Calculated properties

NaFeP₂O₈ in P-1, no. 2 | r2SCAN+U | electron DOS effective mass 23 m_e | 300 K effective density of conduction-band states N_C 2.7e+21 per cm³ | E(next same-spin CB) − E(lowest CB) 0.01 eV | hole mass 3.3 m_e | hole DOS mass m_dh 3.3 m_e | effective density of states in the valence band at 300 K 1.5e+20 per cm³
CoNiCu6 in P4/mmm | r2SCAN | magnetization M 0.2 Bohr magnetons per atom